Simulation summary

Sc6Ag5Bi (Immm); r²SCAN; energy above hull: 49 meV/atom; cohesive energy: 3.72 eV/atom; states at Fermi level: 0.77 per eV per atom; unenhanced Sommerfeld coefficient: 21.8 mJ/(mol K²); density: 6.78 g/cm³; formation energy with spin-orbit coupling: -0.317 eV/atom
EuNiO$_2$H$_2$Cl$_2$ (P3m1, trigonal); r2SCAN+U+rVV10; energy above hull: 183 meV/atom; states at Fermi level: 0.76 per eV per atom; unenhanced Sommerfeld coefficient: 14.40 mJ/(mol K²); density: 4.46 g/cm³
Mo$_2$NbTe$_4$Se$_2$ (R3m, rhombohedral); r2SCAN+rVV10; energy above hull: 3 meV/atom; cohesive energy: 4.34 eV/atom; states at Fermi level: 0.26 per eV per atom; unenhanced Sommerfeld coefficient: 5.49 mJ/(mol K²); density: 7.19 g/cm³; formation energy with spin-orbit coupling: -0.535 eV/atom
Au$_5$Ba$_6$Ge (Cmmm, orthorhombic); r²SCAN; energy above hull: 42 meV/atom; cohesive energy: 3.50 eV/atom; states at Fermi level: 0.83 per eV per atom; unenhanced Sommerfeld coefficient: 23.4 mJ/(mol K²); density: 8.12 g/cm³; formation energy with spin-orbit coupling: -0.720 eV/atom
BiNb$_2$Ti$_6$ (P2$_1$/m, monoclinic); r²SCAN; energy above hull: 43 meV/atom; cohesive energy: 4.85 eV/atom; states at Fermi level: 0.88 per eV per atom; unenhanced Sommerfeld coefficient: 18.72 mJ/(mol K²); density: 6.87 g/cm³; formation energy with spin-orbit coupling: -0.025 eV/atom
NbCoB2 (Pnma); r²SCAN; energy above hull: 18 meV/atom; cohesive energy: 6.49 eV/atom; states at Fermi level: 0.37 per eV per atom; unenhanced Sommerfeld coefficient: 3.48 mJ/(mol K²); density: 7.51 g/cm³
La4Au3Sn (Pmm2); r²SCAN; energy above hull: 45 meV/atom; cohesive energy: 4.52 eV/atom; states at Fermi level: 0.86 per eV per atom; unenhanced Sommerfeld coefficient: 16.24 mJ/(mol K²); density: 9.04 g/cm³; formation energy with spin-orbit coupling: -0.888 eV/atom
Cu$_5$Si$_2$S$_7$ (Cc, monoclinic); r²SCAN; energy above hull: 8 meV/atom; cohesive energy: 4.08 eV/atom; states at Fermi level: 0.53 per eV per atom; unenhanced Sommerfeld coefficient: 17.6 mJ/(mol K²); density: 4.07 g/cm³ [experiment: Cu5Si2S7 (monoclinic): density = 4.1 g/cm³]
In$_3$Y$_5$ (P6$_3$/mcm, hexagonal); r²SCAN; energy above hull: 21 meV/atom; cohesive energy: 4.01 eV/atom; states at Fermi level: 1.19 per eV per atom; unenhanced Sommerfeld coefficient: 22.48 mJ/(mol K²); density: 5.56 g/cm³
CaNi4P2 (R-3m); r²SCAN; energy above hull: 72 meV/atom; cohesive energy: 4.59 eV/atom; states at Fermi level: 0.57 per eV per atom; unenhanced Sommerfeld coefficient: 9.31 mJ/(mol K²); density: 5.88 g/cm³
In$_3$O$_3$N (Ima2, orthorhombic); r²SCAN; energy above hull: 63 meV/atom; cohesive energy: 4.22 eV/atom; states at Fermi level: 0.012 per eV per atom; unenhanced Sommerfeld coefficient: 0.21 mJ/(mol K²); density: 7.02 g/cm³
Co$_2$ScCP (Cmcm, orthorhombic); r²SCAN; energy above hull: 50 meV/atom; cohesive energy: 5.54 eV/atom; states at Fermi level: 0.68 per eV per atom; unenhanced Sommerfeld coefficient: 8.05 mJ/(mol K²); density: 5.92 g/cm³
Pt$_3$PdTe$_8$ (C2/m, monoclinic); r2SCAN+rVV10; energy above hull: 1 meV/atom; cohesive energy: 3.98 eV/atom; states at Fermi level: 0.43 per eV per atom; unenhanced Sommerfeld coefficient: 12.1 mJ/(mol K²); density: 9.56 g/cm³; formation energy with spin-orbit coupling: -0.385 eV/atom
Ag$_2$Mg$_4$La (Cmmm, orthorhombic); r²SCAN; energy above hull: 36 meV/atom; cohesive energy: 2.54 eV/atom; states at Fermi level: 0.56 per eV per atom; unenhanced Sommerfeld coefficient: 9.31 mJ/(mol K²); density: 4.54 g/cm³
Bi$_3$In$_3$Sr$_2$ (Pmmm, orthorhombic); r2SCAN+rVV10; energy above hull: 72 meV/atom; cohesive energy: 2.93 eV/atom; states at Fermi level: 0.37 per eV per atom; unenhanced Sommerfeld coefficient: 7.04 mJ/(mol K²); density: 7.92 g/cm³; formation energy with spin-orbit coupling: -0.507 eV/atom
Al$_2$LaCaSi$_2$ (P$\bar{3}$m1, trigonal); r²SCAN; energy above hull: 34 meV/atom; cohesive energy: 4.32 eV/atom; states at Fermi level: 0.42 per eV per atom; unenhanced Sommerfeld coefficient: 5.94 mJ/(mol K²); density: 3.51 g/cm³
Ta$_4$GeSi (P4/mcc, tetragonal); r²SCAN; energy above hull: 36 meV/atom; cohesive energy: 7.21 eV/atom; states at Fermi level: 0.55 per eV per atom; unenhanced Sommerfeld coefficient: 7.74 mJ/(mol K²); density: 13.94 g/cm³; formation energy with spin-orbit coupling: -0.497 eV/atom
ZnFeY$_2$C (P4/mmm, tetragonal); r²SCAN; energy above hull: 0.0 meV/atom; cohesive energy: 4.75 eV/atom; states at Fermi level: 0.58 per eV per atom; unenhanced Sommerfeld coefficient: 6.85 mJ/(mol K²); density: 5.62 g/cm³
Y5In4 (P63/mcm); r²SCAN; energy above hull: 22 meV/atom; cohesive energy: 3.94 eV/atom; states at Fermi level: 0.59 per eV per atom; unenhanced Sommerfeld coefficient: 12.42 mJ/(mol K²); density: 6.01 g/cm³
Y2Rh5SiB2 (P4/mbm); r²SCAN; energy above hull: 42 meV/atom; cohesive energy: 6.12 eV/atom; states at Fermi level: 0.19 per eV per atom; unenhanced Sommerfeld coefficient: 4.5 mJ/(mol K²); density: 8.88 g/cm³
PtYBa (P4/nmm, tetragonal); r²SCAN; energy above hull: 73 meV/atom; cohesive energy: 4.77 eV/atom; states at Fermi level: 1.15 per eV per atom; unenhanced Sommerfeld coefficient: 8.16 mJ/(mol K²); density: 7.42 g/cm³; formation energy with spin-orbit coupling: -0.813 eV/atom
CuAl2-type iron hemiboride (Fe2B); r²SCAN; energy above hull: 0.0 meV/atom; cohesive energy: 5.42 eV/atom; states at Fermi level: 0.50 per eV per atom; unenhanced Sommerfeld coefficient: 3.54 mJ/(mol K²); density: 7.41 g/cm³ [experiment: Sommerfeld coefficient = 10.641 mJ/(mol K²), density = 7.32 g/cm³ (tetragonal)]
Ir$_4$Rh$_2$RuFe (P4/mmm, tetragonal); r²SCAN; energy above hull: 60 meV/atom; cohesive energy: 6.32 eV/atom; states at Fermi level: 0.99 per eV per atom; unenhanced Sommerfeld coefficient: 18.64 mJ/(mol K²); density: 17.07 g/cm³; formation energy with spin-orbit coupling: -0.037 eV/atom
GaTi$_2$Si$_3$ (Amm2, orthorhombic); r²SCAN; energy above hull: 10 meV/atom; cohesive energy: 4.90 eV/atom; states at Fermi level: 0.32 per eV per atom; unenhanced Sommerfeld coefficient: 4.44 mJ/(mol K²); density: 4.75 g/cm³